According to r²SCAN, CsInCl3 (I4/m, tetragonal) has a unit-cell volume (Z = 20) of 3235 Å³.